## AlGaSr in P-6m2
DFT (r2SCAN) results
EFG V_zz (Sr): -0.95 ×10²¹ V/m²
Sr quadrupolar asymmetry parameter η_Q: 0.00
absolute value of the nuclear quadrupole coupling constant of strontium: 7.01 MHz
maximum strontium nuclear quadrupole resonance (NQR) frequency: 1.17 MHz
EFG V_zz (Ga): 5.24 ×10²¹ V/m²
Ga quadrupolar asymmetry parameter η_Q: 0.00

## BiAuMg in F-43m
r2SCAN+rVV10 results
Au 5d PDOS at E_F (states/eV/Au atom): 0.053
Bi 6s PDOS at E_F (states/eV/Bi atom): 0.028
Bi 6p PDOS at E_F (states/eV/Bi atom): 0.21

## FeV2O5 in Cmcm
r2SCAN+U results
ΔE_hull: 25 meV per atom
crystallographic density D_x: 4.41 g/cc

## Ba5In2Sb in I4/mcm
DFT (r2SCAN) results
electron count per formula unit in the interstitial region: 0.08

## In2Cu4TiMg in P4/mmm, vanadium on the titanium site, 1 in 4
DFT (r2SCAN) results
unit-cell parameter a: 4.401 Å
c: 6.263 Å
mean distance between the dopant and its 8 nearest neighbours: 2.616 Å
ΔV_atom/V_atom: -0.618 %

## CeRa2S4 in Pbam
r2SCAN+rVV10 results
5d orbital population per Ce atom (occupied states): 2.1
4f orbital population per Ce atom (occupied states): 1.0
VBM-referenced center of mass of the occupied Ce 4f partial DOS: -0.42 eV
3p orbital population per S atom (occupied states): 5.0
VBM-referenced center of mass of the occupied S 3p partial DOS: -1.02 eV

## WCs3F8 in I-42m
r2SCAN+U results
net magnetization: 0.08 μB per atom

## D03 Fe3Ga in Fm-3m
DFT (PBEsol) results
lowest Γ-point phonon frequency excluding acoustic modes (imaginary reported as negative): 213.0 cm⁻¹

## UK2O2F4 in C2/m
DFT (r2SCAN) results
ΔE_hull: 28 meV per atom
cohesive energy: 5.15 eV atom⁻¹
crystallographic density D_x: 4.74 g/cc
energy of formation including the spin-orbit interaction: -3.343 eV atom⁻¹

## P6_3mc aluminum nitride (11-20)/P4_2/nmc zirconia(100)
r2SCAN+rVV10 with HSE06 band edges results
valence band offset E_v(AlN) − E_v(ZrO2): 1.51 eV
conduction band offset E_c(AlN) − E_c(ZrO2): 1.46 eV

## Cu2CdSiSe4 in I-42m
DFT (r2SCAN) results
maximum Pockels coefficient r_max: 3.03 pm/V
maximum n³r: 75.2 pm/V
highest n³r normalized by the relative permittivity in the field direction: 6.72 pm/V

## NiLa2GeO6 in C2/m
r2SCAN+U shifted to the HSE06 gap results
static index of refraction (electronic only): 2.09
high-frequency dielectric constant ε_∞: 4.38
refractive index at 589 nm: 2.13
double refraction at long wavelengths: 0.045
birefringence (λ = 589 nm): 0.047
reciprocal dispersive power: 39